r2SCAN+rVV10 gives RbTa2O2Cl4 in Pmm2 a unit cell volume (Z = 1) of 198.7 Å³.
WC gives AlCdLiTe3 in Cm a unit cell volume (Z = 2) of 372.0 Å³.
MACE-MPA-0 (machine-learned potential) predicts that Sr2SbNbTe6 in P-3m1 has a unit cell volume (10 atoms) of 345.8 Å³.
MACE-MPA-0 (a learned potential that was trained on PBE), at its own relaxed structure and not DFT's gives zinc blende gallium monophosphide in F-43m a volume of the unit cell of 167.0 Å³, a number of atoms in the cell of 8 and a volume per atom of 20.88 Å³.
vdW-DF3-opt2 predicts that RbZnAs in P-6m2 has a unit cell volume of 83.57 Å³, a number of formula units Z of 1 and a volume per atom of 27.86 Å³.
GFN1-xTB (tight binding) predicts that Al2AsIn2P3 in Fmm2 has a conventional cell volume of 758.1 Å³ and a number of atoms in the cell of 32.
PET-MAD-S 1.6 (machine-learned potential) predicts that MgCdZn2Se4 in P3m1 has a unit-cell volume of 201.0 Å³, a number of atoms in the cell of 8 and a volume per atom of 25.13 Å³.
r2SCAN+rVV10 predicts that AsCaNSr2 in P4/mmm has a conventional cell volume (5 atoms) of 122.0 Å³.
PBEsol gives Cu2Ga2HfZr in P-6m2 a unit cell volume of 190.7 Å³ and a number of formula units Z of 2.
GFN1-xTB (tight binding) predicts that Mo2NbSe8W in Imm2 (remark: doubtful: it relaxed to a cell whose proportions differ from the given one's by over 8%) has a unit-cell volume of 454.1 Å³ and a number of atoms in the cell of 24.
revPBE predicts that ZrSiS (zirconium silicon sulfide) in P4/nmm has a volume of the conventional unit cell (6 atoms) of 104.3 Å³ and a volume per atom of 17.38 Å³.
PBEsol gives Cs2F4O2Os in C2/m a cell volume of 334.5 Å³, a number of atoms in the cell of 18 and a volume per atom of 18.58 Å³.
PBE predicts that Al2PAs in P3m1 has a cell volume of 88.55 Å³, a number of formula units Z of 1 and a volume per atom of 22.14 Å³.
LDA gives AgAuNa2Se2 in P-6m2 a volume of the conventional unit cell (6 atoms) of 126.8 Å³.
r2SCAN+SOC predicts that GaNbZn in P4/nmm has a cell volume of 93.16 Å³, a number of formula units Z of 2 and a volume per atom of 15.53 Å³.
SCAN gives rock salt vanadium monohydride a unit cell volume of 60.47 Å³ and a number of formula units Z of 4.